{"compound": "TlSe-type TlS", "method": "r2SCAN+D4", "E_form [eV per atom]": -0.34, "measured": "formation enthalpy -52.72 kJ/mol (298 K)"}
{"compound": "rhombohedral Hf6IrSn intermetallic", "space_group": "R-3", "method": "r2SCAN", "Hf-5d N(EF) per eV per Hf atom": 0.62, "Ir-5d N(EF) per eV per Ir atom": 0.25, "Sn-5s N(EF) per eV per Sn atom": 0.021, "Sn-5p N(EF) per eV per Sn atom": 0.11}
{"compound": "tetragonal Cu2MoS4 (copper molybdenum sulfide)", "space_group": "P-42m", "system": "substitutional Cl on the S site (Cl_S), in the growth limit that most favours this defect", "method": "r2SCAN+rVV10 with HSE06 band edges", "defect formation energy ΔHD,q (q = +1, EF = EV) [eV]": 0.18, "defect formation energy ΔHD,q (q = 0, EF = EV) [eV]": 1.20, "defect formation energy ΔHD,q (q = -1, EF = EV) [eV]": 3.22}
{"compound": "orthorhombic La2ZrSe5 (lanthanum zirconium selenide)", "space_group": "Pnma", "system": "T = 300 K", "method": "r2SCAN+rVV10", "phononic part of the thermal conductivity [W/(m K)]": 1.6, "lattice thermal conductivity κl in the absence of isotopic disorder [W/(m K)]": 1.7, "lattice thermal conductivity of a polycrystal with 100 nm grains [W/(m K)]": 1.3, "phononic thermal diffusivity [mm²/s]": 1.0, "constant-volume heat capacity [MJ/(m³ K)]": 1.60, "heat-capacity-weighted phonon–phonon linewidth in per cent of frequency": 1.5}
{"compound": "hexagonal YNi2 intermetallic", "space_group": "P6_3/mmc", "method": "r2SCAN", "bulk modulus K [GPa]": 126}
{"compound": "monoclinic Cu2SnS3 (010) covered by cubic TiN (100)", "method": "r2SCAN+rVV10", "closest atomic contact across the interface [angstrom]": 2.49, "dipole-induced potential shift at the interface [eV]": -2.17}
{"compound": "NaLi2CuBr4", "space_group": "I-42m", "system": "interstitial H, in the growth that favours it most", "method": "r2SCAN+rVV10 with HSE06 band edges", "defect formation energy ΔHD,q (q = +1, EF = EV) [eV]": 0.91, "defect formation energy ΔHD,q (q = 0, EF = EV) [eV]": 1.90, "defect formation energy ΔHD,q (q = -1, EF = EV) [eV]": 3.68}
{"compound": "cubic ZrPdSn intermetallic", "space_group": "F-43m", "method": "r2SCAN", "maximum Pockels coefficient r_max [pm/V]": 1.28, "largest product of the cubed refractive index and the Pockels coefficient [pm/V]": 101, "highest n³r normalized by the relative permittivity in the field direction [pm/V]": 4.51, "index of refraction (n)": 4.281}
{"compound": "orthorhombic Zn5MnPt6 intermetallic", "space_group": "Immm", "method": "PBEsol", "remark": "not the ground state", "average DOS within approximately ±0.4 eV of the Fermi level [states/eV per atom]": 0.272, "spin polarization near the Fermi level [%]": 0.96, "modulus of rigidity (Hill average) [GPa]": 76.59, "Young's modulus (Voigt–Reuss–Hill average) [GPa]": 204.1, "highest spin magnetic moment among all atomic sites [μB]": 3.752, "isotropic Poisson ratio (VRH)": 0.332}
{"compound": "TlMnScTe3", "space_group": "Cmcm", "method": "r2SCAN+rVV10", "magnitude of the Mn spin magnetic moment with spin-orbit coupling [μB]": 4.16}
{"compound": "orthorhombic TaNiS5 (tantalum nickel sulfide)", "space_group": "Cmcm", "system": "T = 300 K", "method": "r2SCAN+rVV10", "50% quantile of the κL-weighted phonon frequency distribution [1/cm]": 56, "90% quantile of the κL-weighted phonon frequency distribution [1/cm]": 141}
{"compound": "tetragonal ordered TiFeRhIn0.5Ga0.5", "space_group": "P-4m2", "method": "r2SCAN", "reflectance at 450 nm [%]": 53, "reflectance at 550 nm [%]": 49, "reflectance at 633 nm [%]": 49, "reflectance at 650 nm [%]": 50}
{"compound": "orthorhombic Ba2In5P5 (barium indium phosphide)", "space_group": "Pnma", "method": "r2SCAN+rVV10", "band center ε_3p − E_VBM of occupied P states [eV]": -2.91}
{"compound": "monoclinic Y5Ir3 intermetallic", "space_group": "Cc", "system": "neutral Ir-on-Y antisite defect (Ir_Y) (5-fold site), 32-atom host supercell", "method": "HSE06", "average DOS within approximately ±0.4 eV of the Fermi level [states/eV per atom]": 0.452}
{"compound": "RbMgCl3·6H2O", "space_group": "C2/c", "method": "HSE06", "calculated direct band gap [eV]": 6.68, "calculated band gap in the presence of spin-orbit coupling [eV]": 6.67}
{"compound": "LaYV2O8", "space_group": "I-4m2", "method": "HSE06", "bulk modulus K [GPa]": 123}
{"compound": "triclinic C8H9CuN5O3S", "space_group": "P-1", "method": "r2SCAN+rVV10", "nitrogen 2p occupation number per atom": 3.0, "band center ε_2p − E_VBM of occupied N states [eV]": -5.88, "hydrogen 1s occupation number per atom": 0.6, "band center ε_1s − E_VBM of occupied H states [eV]": -6.32, "sulfur 3p occupation number per atom": 4.4, "band center ε_3p − E_VBM of occupied S states [eV]": -2.66}
{"compound": "tetragonal SrCrF4 (strontium chromium fluoride)", "space_group": "I4/mcm", "method": "r2SCAN+U", "chromium 3d occupation number per atom": 4.3, "band center ε_3d − E_VBM of occupied Cr states [eV]": -1.08, "fluorine 2p occupation number per atom": 5.7, "band center ε_2p − E_VBM of occupied F states [eV]": -5.07}
{"compound": "trigonal CaMg2N2 (calcium magnesium nitride)", "space_group": "P-3m1", "system": "substitutional S on the N site (S_N)", "method": "r2SCAN with HSE06 band edges", "remark": "further charges may be stable", "(+1/0) thermodynamic transition level above the valence band edge [eV]": 3.24, "(+1/0) thermodynamic transition level below the conduction band edge [eV]": 0.02}
{"compound": "trigonal Mn2Os(CN)6", "space_group": "P-31m", "method": "r2SCAN", "one-dimensional r.m.s. amplitude of vibration of manganese atoms at 298 K [angstrom]": 0.097, "one-dimensional r.m.s. amplitude of vibration of osmium atoms at 298 K [angstrom]": 0.079, "one-dimensional r.m.s. amplitude of vibration of carbon atoms at 298 K [angstrom]": 0.097, "one-dimensional r.m.s. amplitude of vibration of nitrogen atoms at 298 K [angstrom]": 0.118}
{"compound": "Zn5S3SeTe", "space_group": "Imm2", "method": "PBEsol", "remark": "without LO-TO splitting", "highest Γ-point phonon frequency [1/cm]": 311}
{"compound": "trigonal Zn2Cd4SeTe5", "space_group": "P3m1", "system": "(0001) biaxial strain, ε∥ = +3%, ε⊥ = 0", "method": "Stillinger-Weber (force field)", "lowest ω_opt(Γ) (< 0 if imaginary) [1/cm]": 26.26}
{"compound": "trigonal TaSi5CGe5", "space_group": "P3m1", "method": "PET-OMAD-S (machine-learned potential)", "remark": "without LO-TO splitting", "highest Γ-point phonon frequency [1/cm]": 724}
{"compound": "cubic SrMn7O12 (strontium manganese oxide)", "space_group": "Im-3", "method": "r2SCAN+U", "Sr-4d N(EF) per eV per Sr atom": 0.006, "Mn-3d N(EF) per eV per Mn atom": 0.18, "O-2p N(EF) per eV per O atom": 0.083}
{"compound": "hexagonal Ba3ReN3 (barium rhenium nitride)", "space_group": "P6_3/m", "method": "r2SCAN", "density ρ [g cm⁻³]": 6.37, "cohesive energy of the solid [eV per atom]": 4.81, "density of states at the Fermi level [per eV per atom]": 0.587}
{"compound": "trigonal BaMgO2 (barium magnesium oxide)", "space_group": "P3_121", "system": "electron transport", "method": "r2SCAN + SOC", "thermopower at 600 K for a doping level of 1e+18 cm⁻³ [μV/K]": -485, "thermopower at 600 K for a doping level of 1e+19 cm⁻³ [μV/K]": -290, "thermopower at 600 K for a doping level of 1e+20 cm⁻³ [μV/K]": -118}
{"compound": "orthorhombic Lu2ZrO5 (lutetium zirconium oxide)", "space_group": "Cmcm", "system": "Zr self-interstitial (Zr_i)", "method": "HSE06", "(+3/+2) thermodynamic transition level above the valence band edge [eV]": 4.07, "(+3/+2) thermodynamic transition level below the conduction band edge [eV]": 1.73, "(+2/+1) thermodynamic transition level above the valence band edge [eV]": 4.18, "(+2/+1) thermodynamic transition level below the conduction band edge [eV]": 1.61}
{"compound": "tetragonal ErCu4Al8 intermetallic", "space_group": "I4/mmm", "system": "single lanthanum impurity atom", "method": "r2SCAN", "remark": "it replaces Er; with a chemical potential of -1.85 eV for the replaced atom", "E_sol relative to the pure solute element [eV]": -1.72}
{"compound": "ScNi4Zn", "space_group": "F-43m", "method": "r2SCAN", "imaginary dielectric function ε2 (interband only) at 0.5 eV": 79, "imaginary dielectric function ε2 (interband only) at 0.75 eV": 76, "imaginary dielectric function ε2 (interband only) at 1 eV": 44, "imaginary dielectric function ε2 (interband only) at 1.25 eV": 44, "imaginary dielectric function ε2 (interband only) at 1.5 eV": 37, "imaginary dielectric function ε2 (interband only) at 2 eV": 15}
{"compound": "hexagonal Ti6GaSi (titanium gallium silicide)", "space_group": "P-6m2", "system": "(20-21) facet", "method": "RPBE", "remark": "on the Ti3Ga side of (20−21)", "dissociative adsorption barrier of gas-phase N2 (RPBE) [eV]": 0.00}
{"compound": "SrGe4O9", "space_group": "P321", "system": "at 300 K", "method": "r2SCAN", "third-order force as a percentage of the second-order force for classical thermal displacements": 13, "percent of heat-carrying phonon scattering due to four-phonon processes": 15, "off-diagonal contribution to lattice thermal conductivity in percent": 31}
{"compound": "C4H10ClNO", "space_group": "P-1", "method": "r2SCAN+rVV10", "single-crystal elastic constant C45 [GPa]": 0.7, "single-crystal elastic constant C46 [GPa]": -1.2, "single-crystal elastic constant C56 [GPa]": -2.9}